CsAgZrTe2S (Cmcm) | r2SCAN+rVV10 | unit cell volume (Z = 4) 723.8 Å³ | volume per atom 30.16 Å³
Fe3 Ge1 (#194) | SevenNet-l3i5 (machine-learned potential) | unit cell volume 96.23 Å³ | number of atoms in the cell 8
Ga1 Na1 Ni3 O5 (#160) | DFT-r2SCAN | unit cell volume (hexagonal axes) 291.3 Å³ | number of formula units Z 3
InGaAsSb (P-4m2) | PET-OMat-S (machine-learned potential) | unit cell volume 239.2 Å³ | number of formula units Z 2
Mo2 S3 Se1 (#11) | PET-MAD-S 1.6+D3(BJ) (machine-learned potential) | unit cell volume 223.6 Å³ | number of atoms in the cell 12
Al1 B1 N2 (#156) | DFT (LDA) | unit cell volume 31.93 Å³ | number of atoms in the cell 4
V5MnOs4 (P4/mmm) | MACE-MPA-0 (machine-learned potential) | unit cell volume (10 atoms) 133.5 Å³
Cu2PtSi (P21/m) | DFT-r2SCAN | unit cell volume 1059 Å³ | number of atoms in the cell 80
As2 Fe1 K1 (#8) | DFT-r2SCAN | unit cell volume (Z = 8) 776.0 Å³ | volume per atom 24.25 Å³
BiTeI (P63mc) | PBE+D3(BJ) | unit cell volume 222.7 Å³ | number of atoms in the cell 6
Ga1 Mn1 N2 (#115) | DFT-r2SCAN | unit cell volume (Z = 1) 46.48 Å³
Hg1 Mg3 Se2 Te2 (#38) | DFT-PBEsol | unit cell volume 481.3 Å³ | number of atoms in the cell 16 | volume per atom 30.08 Å³
Au1 Cl1 S2 (#20) | DFT (LDA) (remark: doubtful: it relaxed to a cell whose proportions differ from the given one's by over 8%) | unit cell volume 348.6 Å³ | number of atoms in the cell 16
Al3 Co1 Si2 Y3 (#189) | DFT (LDA) | unit cell volume 160.5 Å³ | number of atoms in the cell 9
Mo1 Si4 W1 (#129) | DFT-PBEsol | unit cell volume 160.0 Å³ | number of formula units Z 2
MgZn3O4 (Cmmm) | DFT-r2SCAN | unit cell volume (16 atoms) 154.5 Å³ | volume per atom 9.658 Å³
Ir1 Mg2 Zn2 (#15) | DFT-PBEsol | unit cell volume (20 atoms) 307.6 Å³
Cu1 La1 O3 (#167) | SevenNet-l3i5 (machine-learned potential) | unit cell volume (hexagonal axes, 30 atoms) 353.8 Å³
Ge3 Si1 (#122) | PET-OMat-S (machine-learned potential) | unit cell volume (16 atoms) 365.9 Å³
indium tantalate (#14) | DFT-HSE06 | unit cell volume (Z = 4) 290.6 Å³
Cd4 S1 Se2 Te1 (#12) | DFT-r2SCAN | unit cell volume 378.6 Å³ | number of formula units Z 2
Al1 Bi2 Ga1 N5 Sc1 (#8) | SOGGA | unit cell volume 289.8 Å³ | number of formula units Z 2
SrAg2Si2 (I4/mmm) | DFT-r2SCAN | unit cell volume 202.0 Å³ | number of formula units Z 2
Co1 La1 Y1 (#71) | DFT-r2SCAN | unit cell volume (12 atoms) 326.2 Å³
Ag1 Al9 Mo1 W1 (#149) | DFT-PBEsol | unit cell volume (12 atoms) 184.0 Å³
beta-NaFeO2-type lithium thiogallate | MS2 | unit cell volume (16 atoms) 318.9 Å³
gallium antimonide | PET-OMAD-S (machine-learned potential) | unit cell volume 228.1 Å³ | number of atoms in the cell 8
Mg2 O7 Ta2 (#227) | SCAN | unit cell volume (88 atoms) 1049 Å³
NbSiC2 (P63mc) | DFT (LDA) | unit cell volume (Z = 2) 95.36 Å³ | volume per atom 11.92 Å³
Mg4 S2 Se1 Te1 (#156) | PET-MAD-S 1.6 (machine-learned potential) | unit cell volume (8 atoms) 208.5 Å³
AgTlSnCl5F (P1) | DFT-PBEsol | unit cell volume 242.9 Å³ | number of formula units Z 1
Al1 In1 N2 (#160) | DFT-PBEsol | unit cell volume (hexagonal axes, 12 atoms) 154.7 Å³ | volume per atom 12.89 Å³